Simulation summary

PS₂ (P2₁)
functional: r²SCAN+rVV10
effective mass of electrons: 0.98 m_e

ferruccite (NaBF₄), mobile holes (h⁺)
functional: HSE06 with spin–orbit coupling
remark: The holes are so heavy that they may hop rather than move in bands, which the calculation assumes
Seebeck coefficient at 600 K and a carrier concentration of 1e+18 cm⁻³: 893 μV K⁻¹
Seebeck coefficient at 600 K and a carrier concentration of 1e+19 cm⁻³: 695 μV K⁻¹
Seebeck coefficient at 600 K and a carrier concentration of 1e+20 cm⁻³: 496 μV K⁻¹
Seebeck coefficient at 600 K and a carrier concentration of 1e+21 cm⁻³: 299 μV K⁻¹

Fe₅Ni₆Al (Immm)
functional: PET-OMat-S (machine-learned potential)
Voigt–Reuss–Hill shear modulus: 81.94 GPa
E_VRH: 209.7 GPa
Poisson's ratio (Voigt–Reuss–Hill average): 0.280
vL (polycrystal): 5.771 km s⁻¹
shear sound speed (polycrystalline): 3.192 km s⁻¹
θD from elastic constants: 471.4 K

Na₅MnS₄ (Pmmn)
functional: DFT (r2SCAN)
energy above the convex hull: 53 meV atom⁻¹
energy of cohesion: 3.21 eV atom⁻¹
D_calc: 2.04 g/cm3

Ca₂GaGeN (P2₁/m)
functional: HSE06 with spin–orbit coupling
electrical conductivity per relaxation time σ/τ of the undoped material in its most conductive direction at 300 K: 0.0027 ×10¹⁸ per Ω m s
electrical conductivity per relaxation time σ/τ of the undoped material in its most conductive direction at 600 K: 0.42 ×10¹⁸ per Ω m s
electrical conductivity per relaxation time σ/τ of the undoped material in its most conductive direction at 900 K: 2.9 ×10¹⁸ per Ω m s
σ2/τ (undoped, 300 K): 0.00050 ×10¹⁸ per Ω m s
σ2/τ (undoped, 600 K): 0.072 ×10¹⁸ per Ω m s
σ2/τ (undoped, 900 K): 0.45 ×10¹⁸ per Ω m s

Mn2VGe (Fm-3m), (210) surface
functional: DFT (r2SCAN)
work function: 4.0 eV

Ba₃Sb₂O₆ (P-1)
functional: DFT (r2SCAN)
largest phonon frequency in the Brillouin zone: 703 cm-1
highest longitudinal-optic mode frequency at the Brillouin zone centre: 699 cm-1
phonon band centre: 244 cm-1
Debye temperature from the first moment of the phonon density of states: 469 K
widest phononic band gap: 169 cm-1
zero-point vibrational energy (ZPVE): 45.5 meV atom⁻¹

NaV₃(PO₄)₃ (Ima2)
functional: r²SCAN+U
shear modulus μ: 62.2 GPa
tensile modulus: 155 GPa
Poisson ratio (ν): 0.25
D_calc: 3.40 g/cm3
bulk modulus: 103 GPa
universal anisotropy index A^U: 0.35